DFT results

When Ga₃NSb₂ (Imm2) is calculated with DFT-PBE, the volume of the unit cell is 270.7 Å³, the number of atoms in the cell is 12 and the volume per atom is 22.55 Å³.
When SiS2F5 (C2/m) is calculated with DFT (LDA), the volume of the unit cell (Z = 2) is 216.9 Å³.